Computed values

1. pyrite-type iridium oxide, (210) face: r2SCAN work function 5.72 eV
2. chromium(III) oxychloride (CrOCl) in No. 59, structure optimized with r2SCAN+rVV10+U: G0W0@r2SCAN+U calculated band gap 3.38 eV; vs lab value: band gap 2.8 eV (bulk)
3. NiAsP in No. 198: HSE06 calculated band gap 0.00 eV
4. SrZr0.75Ru0.25O3 in Pnma, random alloy: r2SCAN mixing energy 2.7 meV/atom, interaction parameter 0.073 eV per shared site, net spin moment 0.10 μB/atom, density 5.67 g/cm³, volume above Vegard's law 0.0 %
5. Zn2HgSe2Te in No. 8: HSE06 calculated band gap 1.29 eV
6. LiOH in P4/nmm: r2SCAN+rVV10 and r2SCAN electron Frohlich coupling 2.94, electron polaron binding 253 meV, electron polaron mass 1.3 m_e, hole Frohlich coupling 5.89, mean longitudinal polar phonon 83 meV
7. MgMoO4·H2O in No. 2, F_O, 2i site, fractional coordinates 0.14, 0.63, 0.83, growth regime where this defect forms most readily: r2SCAN with HSE06 band edges formation energy with Fermi level at valence band top (charge +1) -2.04 eV, formation energy with Fermi level at valence band top (charge 0) 1.96 eV, formation energy with Fermi level at valence band top (charge -1) 7.69 eV
8. C2H3O7PU in No. 14: r2SCAN+rVV10 energy above hull 128 meV/atom, cohesive energy 5.51 eV/atom, density 4.20 g/cm³, formation energy with spin-orbit coupling -1.801 eV/atom
9. Y6Ge3TeSe2 in No. 12: r2SCAN+rVV10 (remark: metallic, and in good metals electrons carry most of the heat) bulk over shear modulus 1.52, longitudinal sound speed 4.85 km/s, transverse sound speed 2.87 km/s, mean sound speed 3.18 km/s, Debye temperature 321 K, minimum lattice thermal conductivity 0.68 W/(m K)
10. BiPtSbO6 in P-31c: r2SCAN field gradient Vzz (Bi) -13.2 ×10²¹ V/m², field gradient's asymmetry (Bi) 0.00, quadrupole coupling size (Bi) 135 MHz, highest NQR line (Bi) 22.5 MHz, field gradient Vzz (Sb) 7.06 ×10²¹ V/m², field gradient's asymmetry (Sb) 0.00
11. cubic diamond (carbon): LDA calculated widest gap near the Fermi level 4.145 eV, calculated gap between filled and empty levels 4.145 eV; vs lab value: band gap 5.5 eV (diamond, 300 K)
12. NaSnTe in No. 164: HSE06 with spin-orbit coupling excess of the least direct gap over the band gap by HSE06 with spin-orbit coupling 0.23 eV, narrowing of HSE06's band gap by spin-orbit coupling -0.24 eV, band gap by HSE06 without spin-orbit coupling 0.00 eV
13. Rb4RhGeCl12 in P4/mmm: r2SCAN+rVV10 mean electron mass 10.00 m_e
14. Ni4Pt3 in No. 146: r2SCAN net moment 0.64 μB/atom
15. Ba2CaMgAl2F14 in No. 15: r2SCAN bulk over shear modulus 2.08, longitudinal sound speed 5.29 km/s, transverse sound speed 2.87 km/s, mean sound speed 3.20 km/s, Debye temperature 406 K, minimum lattice thermal conductivity 1.1 W/(m K)
16. CaBe2Ge2-type UCo2P2: r2SCAN elastic constant (C11) 295 GPa, elastic constant (C12) 108 GPa, elastic constant (C13) 119 GPa, elastic constant (C33) 334 GPa, elastic constant (C44) 109 GPa, elastic constant (C66) 71.8 GPa
17. Sr2Ni2As2N in No. 12: r2SCAN shear modulus 35.6 GPa, Young's modulus 91.4 GPa, Poisson ratio 0.28, density 5.74 g/cm³, hydrostatic bulk modulus 68.5 GPa, universal anisotropy index 0.54
18. TaPNCl7 in P21/c: r2SCAN+rVV10 hole mass (at 22° from [101]) 5.2 m_e, hole mass (along b) 9.5 m_e
19. La2RuSn2 in No. 12: HSE06 calculated band gap 0.00 eV
20. YSc2Ag in No. 62: r2SCAN volume 24.7 Å³/atom
21. Pnma SnS(100) on F-43m HfPdSn(110): r2SCAN+rVV10 work of separation 1.37 J/m², shortest distance across 2.43 Å, interface dipole -0.34 eV
22. sodium monophosphide (NaP) in No. 19, N_P, crystallographic site 4a located at 0.11, 0.56, 0.53: r2SCAN with HSE06 band edges zero phonon line (hole capture at charge -1) 1.36 eV, relaxation energy (hole capture at charge -1) 0.81 eV, mean phonon energy (hole capture at charge -1) 18 meV, lower bound on the Huang Rhys factor (hole capture at charge -1) 45.0, classical barrier to nonradiative capture (hole capture at charge -1) 0.09 eV, emission peak if radiative (hole capture at charge -1) 0.55 eV
23. Ca8Mn15SnSb16 in No. 8: r2SCAN+rVV10 net moment 0.12 μB/atom
24. Na2CaPuCl8 in No. 10: r2SCAN+rVV10 site moments (Pu) 3.87 μB